{"formula": "YTiSi3", "sg": "P63/mmc", "xc": "DFT-r2SCAN", "modulus of rigidity [GPa]": 65.9, "Young modulus [GPa]": 165, "Poisson's ratio": 0.25, "D_calc [g/cc]": 4.06, "inverse volume compressibility [GPa]": 110, "universal elastic anisotropy (AU)": 0.08}
{"formula": "CaMgRh4", "sg": "F-43m, no. 216", "xc": "DFT-r2SCAN", "modulus of rigidity [GPa]": 52.6, "Young modulus [GPa]": 141, "Poisson's ratio": 0.34, "D_calc [g/cc]": 7.88, "inverse volume compressibility [GPa]": 150, "universal elastic anisotropy (AU)": 0.53}
{"formula": "CaPt2Al2", "sg": "P4/nmm, no. 129", "xc": "DFT-r2SCAN", "modulus of rigidity [GPa]": 31.2, "Young modulus [GPa]": 86.1, "Poisson's ratio": 0.38, "D_calc [g/cc]": 8.71, "inverse volume compressibility [GPa]": 117, "universal elastic anisotropy (AU)": 1.0}
{"formula": "K2PtF6", "sg": "P-3m1, no. 164", "xc": "DFT-r2SCAN", "modulus of rigidity [GPa]": 16.4, "Young modulus [GPa]": 42.3, "Poisson's ratio": 0.29, "D_calc [g/cc]": 4.88, "inverse volume compressibility [GPa]": 33.1, "universal elastic anisotropy (AU)": 0.36}
{"formula": "PbNb5Se8", "sg": "C2/m", "xc": "DFT-r2SCAN", "modulus of rigidity [GPa]": 34.9, "Young modulus [GPa]": 90.2, "Poisson's ratio": 0.29, "D_calc [g/cc]": 7.31, "inverse volume compressibility [GPa]": 71.1, "universal elastic anisotropy (AU)": 0.74}
{"formula": "brannerite-type CdV2O6", "sg": "C2/m", "xc": "DFT-r2SCAN", "modulus of rigidity [GPa]": 44.6, "Young modulus [GPa]": 114, "Poisson's ratio": 0.27, "D_calc [g/cc]": 4.80, "inverse volume compressibility [GPa]": 70.0, "universal elastic anisotropy (AU)": 1.4, "experiment": "density 4280 kg/m³"}
{"formula": "Ba2CaS3", "sg": "Immm, no. 71", "xc": "r2SCAN+rVV10", "modulus of rigidity [GPa]": 29.4, "Young modulus [GPa]": 73.7, "Poisson's ratio": 0.25, "D_calc [g/cc]": 3.87, "inverse volume compressibility [GPa]": 49.7, "universal elastic anisotropy (AU)": 0.71}
{"formula": "Ca2ZrSnN4", "sg": "P2/m", "xc": "DFT-r2SCAN", "modulus of rigidity [GPa]": 112, "Young modulus [GPa]": 273, "Poisson's ratio": 0.22, "D_calc [g/cc]": 5.43, "inverse volume compressibility [GPa]": 162, "universal elastic anisotropy (AU)": 0.10}